Calculated properties

| compound | space group | functional | result |
|---|---|---|---|
| NiPdAl2 | P4/mmm, No. 123 | r²SCAN | unscreened plasma energy of the conduction electrons 7.51 eV; lowest plasmon energy 18.36 eV; quasi-static Q_LSPR (−ε1/ε2) at 633 nm 0.35; solar absorptance αs (opaque) 34 %; visible light transmittance of a 10 nm film 55 %; hyperbolic bandwidth 0.00 eV |
| SrPt5Si2 | Immm, No. 71 | r²SCAN | unscreened plasma energy of the conduction electrons 4.21 eV; minimum unscreened ħω_p over polarizations 3.23 eV; quasi-static Q_LSPR (−ε1/ε2) at 633 nm 0.16; solar absorptance αs (opaque) 42 %; visible light transmittance of a 10 nm film 26 %; average interband ε₂ between 800 and 2500 nm 34 |
| La2Ir | Pnma | r²SCAN | unscreened plasma energy of the conduction electrons 2.90 eV; minimum unscreened ħω_p over polarizations 2.53 eV; lowest plasmon energy 10.66 eV; solar absorptance αs (opaque) 48 %; visible light transmittance of a 10 nm film 30 %; hyperbolic bandwidth 0.00 eV |
| Ta2NbZn | P21/m, No. 11 | r²SCAN | unscreened plasma energy of the conduction electrons 4.22 eV; minimum unscreened ħω_p over polarizations 3.60 eV; lowest plasmon energy 20.15 eV; quasi-static Q_LSPR (−ε1/ε2) at 633 nm 0.24; solar absorptance αs (opaque) 36 %; visible light transmittance of a 10 nm film 25 % |
| SrCa4Au5 | P4/mmm, No. 123 | r²SCAN | unscreened plasma energy of the conduction electrons 6.10 eV; minimum unscreened ħω_p over polarizations 5.90 eV; lowest plasmon energy 10.79 eV; quasi-static Q_LSPR (−ε1/ε2) at 633 nm 1.1; solar absorptance αs (opaque) 32 %; visible light transmittance of a 10 nm film 60 % |
| Y2IrP | Amm2 | r²SCAN | unscreened plasma energy of the conduction electrons 2.57 eV; minimum unscreened ħω_p over polarizations 1.25 eV; lowest plasmon energy 15.15 eV; solar absorptance αs (opaque) 50 %; visible light transmittance of a 10 nm film 22 %; hyperbolic bandwidth 0.02 eV |
| TiPd9Sb2 | P4/mmm, No. 123 | r²SCAN | unscreened plasma energy of the conduction electrons 3.10 eV; minimum unscreened ħω_p over polarizations 2.36 eV; quasi-static Q_LSPR (−ε1/ε2) at 633 nm 0.03; solar absorptance αs (opaque) 38 %; visible light transmittance of a 10 nm film 16 %; hyperbolic bandwidth 0.00 eV |
| Pd8AgAs2 | C2/m | r²SCAN | unscreened plasma energy of the conduction electrons 3.97 eV; minimum unscreened ħω_p over polarizations 3.80 eV; quasi-static Q_LSPR (−ε1/ε2) at 633 nm 0.23; solar absorptance αs (opaque) 39 %; visible light transmittance of a 10 nm film 26 %; hyperbolic bandwidth 0.00 eV |
| SrCa2LaAg4 | R-3m, No. 166 | r²SCAN | unscreened plasma energy of the conduction electrons 4.15 eV; minimum unscreened ħω_p over polarizations 4.02 eV; lowest plasmon energy 10.28 eV; solar absorptance αs (opaque) 38 %; visible light transmittance of a 10 nm film 42 %; hyperbolic bandwidth 0.00 eV |
| Mg2In | P-62m, No. 189 | r²SCAN | unscreened plasma energy of the conduction electrons 6.18 eV; minimum unscreened ħω_p over polarizations 5.50 eV; lowest plasmon energy 11.61 eV; quasi-static Q_LSPR (−ε1/ε2) at 633 nm 0.92; solar absorptance αs (opaque) 22 %; visible light transmittance of a 10 nm film 11 % |
| Te3Se | P4/mmm, No. 123 | r²SCAN+rVV10 | unscreened plasma energy of the conduction electrons 10.42 eV; minimum unscreened ħω_p over polarizations 10.26 eV; lowest plasmon energy 5.70 eV; quasi-static Q_LSPR (−ε1/ε2) at 633 nm 11; solar absorptance αs (opaque) 3 %; visible light transmittance of a 10 nm film 27 % |
| MgCu15Zn4 | P4/mmm, No. 123 | r²SCAN | unscreened plasma energy of the conduction electrons 8.46 eV; minimum unscreened ħω_p over polarizations 8.25 eV; lowest plasmon energy 10.31 eV; quasi-static Q_LSPR (−ε1/ε2) at 633 nm 3.5; solar absorptance αs (opaque) 17 %; visible light transmittance of a 10 nm film 49 % |